Calculated properties

Formula, Space group, System, Theory, Remark, Result
antifluorite rubidium telluride, -, -2% uniaxial strain along [001], DFT (LDA), -, V/N 47 A^3/atom
α-hafnium, -, +1.5% shear strain between [0001] and [11-20], PET-OMAD-S (machine-learned potential), -, lowest zone-centre optic mode frequency (negative when imaginary) 75.82 cm⁻¹
trigonal CdHgS₂, "P3m1, no. 156", -, DFT (LDA), doubtful: the gap is so narrow that the bands may be crossed or inverted, computed band gap 0.1 eV
Li3Al, Fm-3m, -, PBEsol with the coupling to phonons, -, electronic specific heat coefficient γ 5.87 mJ/(mol K²)
Zn2MnPI3, Pmm2, -, DFT-r2SCAN, -, computed band gap 2.1 eV
orthorhombic BaLaCuS₃, "Cmcm, no. 63", -, DFT-r2SCAN, without LO-TO splitting, ω_max(Γ) 305 cm⁻¹
HfNiGe, F-43m, -, WC, -, single-crystal elastic constant C44 91.60 GPa; Poisson's ratio (Voigt–Reuss–Hill average) 0.264; aggregate compressional wave velocity V_P 5.128 km s⁻¹; S-wave velocity of the polycrystalline material 2.905 km s⁻¹; Debye temperature from elastic wave velocities 379.4 K
hexagonal SrCuAs, "P6₃/mmc, no. 194", -, DFT-r2SCAN, -, formation energy from the elements -0.9 eV atom⁻¹
tetragonal LaAuSb₂, "P4/nmm, no. 129", -, PBEsol with the coupling to phonons, -, electronic specific heat coefficient γ 6.66 mJ/(mol K²)
tetragonal copper tantalum sulfide, "I-42m, no. 121", -, DFT-r2SCAN, doubtful, hole conductivity effective mass (directional harmonic mean) 1.915 mₑ
tetragonal TiRuPtSi₂, "I-4m2, no. 119", -, DFT-PBEsol, -, "in-plane ρ_0 × λ (⊥ c) 15.25 10⁻¹⁶ Ω m²; bulk resistivity × MFP, c direction 8.845 10⁻¹⁶ Ω m²; Poisson's ratio (Voigt–Reuss–Hill average) 0.343; aggregate compressional wave velocity V_P 5.741 km s⁻¹; S-wave velocity of the polycrystalline material 2.804 km s⁻¹; Debye temperature from elastic wave velocities 380.9 K"
ZnHgSeTe, P3m1, -, DFT-PBE, -, lowest zone-centre optic mode frequency (negative when imaginary) 28.83 cm⁻¹